Calculated properties

- OV⁰ defect in cubic SiC with one carbon atom in a back position at a strain of (−0.6, −1.6, −1.4)%: r2SCAN zero-phonon line 1.467 eV, HR parameter S 1.64, inverse radiative decay rate 18.7 ns
- rhombohedral Ni3Se2: r2SCAN compression modulus 117 GPa
- testibiopalladite (PdSbTe), (100) surface plane: RPBE RPBE-calculated oxygen adsorption energy ΔE_O* 1.54 eV, RPBE E_ad(OH) 0.39 eV, RPBE-calculated ΔE_ads(O) − ΔE_ads(OH) 1.14 eV
- B3 ZnO: GW (G0W0 from PBE) calculated electronic band gap 1.80 eV [expt.: band gap 3.27 eV (zinc blende)]
- MnP-type PdSi [Pnma, No. 62]: LDA DOS near E_F (about ±0.2 eV) 0.229 states/eV per atom
- BaNb2WSe6 [P-6]: r2SCAN+rVV10 calculated electronic band gap 1.19 eV
- TlNiCsAs2 [Cmcm, No. 63]: r2SCAN+rVV10 net magnetic moment μ 0.00 Bohr magnetons per atom
- HgPbCs2F6 [Fm-3m, No. 225]: r2SCAN+rVV10 heat of formation -2.49 eV/atom
- InGaN2 [R3m], +0.5% uniaxial strain along [0001]: PBE+D3 volume 13.8 Å^3/atom
- W2SSe3 [C2/m, No. 12]: PBE+D3(BJ) calculated widest band gap in the vicinity of the Fermi level 0.815 eV, calculated occupied-unoccupied gap 0.815 eV
- GaFeNiO4 [Imma, No. 74]: PBE theoretical density 5.64 g cm⁻³, energy relative to the most stable decomposition products 22 meV per atom, atomization energy per atom 4.87 eV/atom
- CoRh [R-3m, No. 166], uniaxially strained by +0.8% along [0001]: PBEsol calculated electronic band gap 0.00 eV
- HgRbI3 [Ama2, No. 40]: r2SCAN+rVV10 net magnetic moment μ 0.00 Bohr magnetons per atom
- ZnMg3Se4 [P-43m, No. 215]: PBE total (electronic + ionic) dielectric constant 8.1
- Na2GeSe3 [Cmc2_1, No. 36]: Pollmann-Büttner model on r2SCAN+rVV10, with the ions' screening direct exciton binding energy including phonon screening 0.1092 eV, direct-exciton radius r_exc including lattice polarization 10.3 Å
- BaS3 [P-42_1m, No. 113]: PBE theoretical density 3.80 g cm⁻³, atomization energy per atom 3.85 eV/atom [expt.: density 3.94 g/cm³ (single crystal, X-ray density, X-ray diffraction)]
- MgB2C2 [Pnnm]: PBEsol, at 300 K with vibrations finite-temperature volume V at 300 K (DFT-PBEsol, vibrations included) 9.29 Å^3/atom
- MoWHfC2 [R3m, No. 160], at the lattice parameters of TiWMoC2: LDA DOS near E_F (about ±0.2 eV) 0.633 states/eV per atom
- InScN2 [P-4m2, No. 115]: HSEsol calculated electronic band gap 2.32 eV
- AsSI [P2_1/c, No. 14]: HSE06+D3 calculated electronic band gap 2.54 eV
- Al3CuCo [P3m1, No. 156]: PBEsol elastic stiffness coefficient c33 293.1 GPa, elastic stiffness coefficient c44 85.25 GPa, orientationally averaged unscreened plasma frequency 4.697 eV, in-plane Drude plasma frequency 5.086 eV, c-axis Drude plasma frequency 3.803 eV, direction-averaged resistivity scaling figure of merit (ρ_0λ) 15.57 10⁻¹⁶ Ω m²
- Ag3F8 [P2_1/c, No. 14]: r2SCANh maximum magnetic moment on an individual atom 0.60 μ_B, saturation magnetization 0.00 T, energy of the lowest non-ferromagnetic order relative to the ferromagnetic state 0.0 meV per magnetic atom
- Al5W [P6_322, No. 182]: r2SCAN heat of formation -0.18 eV/atom
- SrLiP [P6_3/mmc, No. 194]: r2SCAN+rVV10 electron Fröhlich coupling constant α 1.37, large electron polaron binding energy 47.2 meV, dimensionless Fröhlich parameter α (holes) 1.24, hole Fröhlich polaron binding energy E_pol 42.5 meV, ⟨ħω_LO⟩ 34 meV, static dielectric constant ε_0 in the Fröhlich polaron model 19.4